- Ti4Fe8GeSi3 [No. 166], Fe-57 Mossbauer data: r2SCAN meta-GGA mean isomer shift δ (vs. α-Fe) 0.14 mm/s